Calculated properties

With TM, we obtain for RbCdIrBrCl₅ (P1) a mixing enthalpy with respect to P312 RbCdIrCl₆ and P312 RbCdIrBr₆ of -1.570 meV per atom.